First-principles data

| crystal | space group | case | method | remark | result |
|---|---|---|---|---|---|
| GaN channel with a Mg0.5Ta0.5O1.07N0.46 dielectric | - | - | DFT (r2SCAN) | a learned potential made the glass | ρ (insulator) 6.417 g cm⁻³; high-frequency dielectric constant of the insulator 4.438 |
| LaF3 | Pmmn | electrons | r2SCAN+SOC | The electrons are so heavy that they may hop rather than move in bands, which the calculation assumes | maximum power factor per unit relaxation time (PF/τ) at 300 K 7.0 ×10¹⁰ W/(m K² s); maximum power factor per unit relaxation time (PF/τ) at 600 K 8.5 ×10¹⁰ W/(m K² s); maximum power factor per unit relaxation time (PF/τ) at 900 K 6.8 ×10¹⁰ W/(m K² s) |
| ScSb3Te6 | R-3m | Zr-for-Sc substitution | r2SCAN+rVV10 with HSE06 band edges | further charges may be stable | (+1/0) thermodynamic transition level above the valence band edge 0.92 eV; (+1/0) thermodynamic transition level below the conduction band edge 0.06 eV |
| film of RuSe2(100) on SrO(100) | - | - | r2SCAN+rVV10 | - | ideal work of separation 0.45 J/m2; d_min (film–substrate) 3.28 angstrom; interface dipole potential 0.92 eV |